formula, space group, functional, remark, result
hexagonal MnPdP, P-62m, DFT-HSE06, not the ground state, density of states within about 0.2 eV of the Fermi level 0.220 states/eV per atom; spin polarisation near the Fermi level 79.45 %; largest spin moment on one atom 4.327 μB
cubic AgZnSn, F-43m, SCAN+rVV10, -, density of states within about 0.2 eV of the Fermi level 0.324 states/eV per atom; mean Fermi velocity 11.83 10⁵ m/s